| Compound | Space group | Theory | Isotropic shear modulus [GPa] | Young's modulus of a randomly oriented polycrystal [GPa] | Isotropic Poisson ratio ν | Elastic stiffness constant C11 [GPa] | Elastic stiffness constant C12 [GPa] | Elastic stiffness constant C13 [GPa] |
|---|---|---|---|---|---|---|---|---|
| potassium tetracyanocadmate | Fd-3m | revPBE+D3 | 2.64 | 7.44 | 0.407 | 18.7 | 10.7 | 10.7 |